Calculated properties

Pt3Ni2Au (space group P4/mmm); EAM (force field); second-order elastic constant C44 59.69 GPa; ν (Hill average) 0.400; v_L (polycrystal) 3.796 km/s; polycrystalline shear wave velocity 1.548 km/s; Debye temperature from elastic constants 217.7 K